DFT results

r2SCAN gives Ni6Zn5Ga in P2/m, #10 a volume of the conventional unit cell of 139.4 Å³, a number of atoms in the cell of 12 and a volume per atom of 11.62 Å³. r2SCAN predicts that CuPdSe4 in P2/c, #13 has a volume of the conventional unit cell (12 atoms) of 246.4 Å³ and a volume per atom of 20.53 Å³.